Computed values

crystal & symmetry & theory & result \\
\hline
ordered In$_{0.5}$Ga$_{0.5}$Se & P$\bar{1}$, No. 2 & GGA-PBEsol & unit cell volume 205.7 Å³; number of atoms in the cell 8 \\
Ti$_{2}$GaGe$_{3}$ & Amm2, No. 38 & r²SCAN & volume of the conventional unit cell (12 atoms) 190.4 Å³ \\
Ag$_{2}$CdSiS$_{4}$ & I$\bar{4}$, No. 82 & r²SCAN & cell volume 357.3 Å³; number of atoms in the cell 16 \\
ordered NaCdAs$_{0.75}$P$_{0.25}$ & P$\bar{4}$3m, No. 215 & PET-MAD-S 1.6 (machine-learned potential) & unit cell volume 273.1 Å³; number of atoms in the cell 12 \\
BaRu$_{2}$AsP & I4mm, No. 107 & r²SCAN & unit-cell volume (10 atoms) 206.9 Å³ \\
CaMg$_{2}$(PO$_{4}$)$_{2}$ & P$\bar{3}$, No. 147 & r²SCAN & cell volume V 174.1 Å³; number of formula units Z 1; volume per atom 13.39 Å³ \\
BaS2O6 & R3 & LDA & volume of the conventional unit cell (hexagonal axes, 27 atoms) 446.2 Å³ \\
Fe$_{4}$Co$_{4}$Ni$_{5}$ & I4/m, No. 87 & GGA-PBEsol & unit cell volume (26 atoms) 277.5 Å³ \\
KSbSSe & Cm & GGA-PBEsol & conventional cell volume (Z = 8) 867.3 Å³ \\
Li$_{2}$SrO$_{2}$ & P$\bar{3}$m1, No. 164 & PBEsol+D3 & unit cell volume (Z = 1) 58.38 Å³; volume per atom 11.68 Å³ \\
Al$_{2}$CS & R3m, No. 160 & GGA-PBE & cell volume V (hexagonal axes, 12 atoms) 189.2 Å³; volume per atom 15.77 Å³ \\
ScSbSe$_{2}$Te & R3m, No. 160 & PET-OMAD-S+D3(BJ) (machine-learned potential) & volume of the conventional unit cell (hexagonal axes, 15 atoms) 369.7 Å³; volume per atom 24.65 Å³ \\
ilmenite-type nickel titanate & - & r²SCAN+U & conventional cell volume (hexagonal axes, Z = 6) 303.9 Å³ \\
W2SiGe3 & Amm2 & GGA-PBEsol & conventional cell volume 174.2 Å³; number of atoms in the cell 12 \\
GdSn3 & P4/mmm & GGA-PBEsol & unit cell volume 100.3 Å³; number of formula units Z 1; volume per atom 25.08 Å³ \\
Mg$_{2}$MoO$_{4}$ & Pbca, No. 61 & r²SCAN+U & volume of the unit cell 305.8 Å³; number of formula units Z 4 \\
Ba2AgGa2O6 & C2/m & r²SCAN & volume of the conventional unit cell 390.6 Å³; number of formula units Z 2 \\
DyCu3B2 & P6/mmm & PET-OMat-S (machine-learned potential) & unit cell volume (Z = 1) 71.73 Å³ \\
Ba$_{2}$ZrTaO$_{6}$ & P4/mmm, No. 123 & r²SCAN & unit cell volume 143.1 Å³; number of atoms in the cell 10; volume per atom 14.31 Å³ \\
LaMg$_{4}$Cu & P$\bar{6}$2m, No. 189 & r²SCAN & conventional cell volume 418.7 Å³; number of formula units Z 3; volume per atom 23.26 Å³ \\
LaMoN3 & Pna21 & r²SCAN & unit cell volume 262.4 Å³; number of atoms in the cell 20; volume per atom 13.12 Å³ \\
Cu$_{2}$CdSiS$_{2}$Te$_{2}$ & C2, No. 5 & AM05+U & volume of the conventional unit cell 366.0 Å³; number of formula units Z 2; volume per atom 22.87 Å³ \\
Tl$_{2}$Mn$_{3}$Br$_{8}$ & R$\bar{3}$m, No. 166 & r²SCAN+U+rVV10 & conventional cell volume (hexagonal axes) 1232 Å³; number of formula units Z 3 \\
HfSnSe$_{4}$ & P2$_{1}$/m, No. 11 & rev-vdW-DF2 & unit cell volume (12 atoms) 310.4 Å³ \\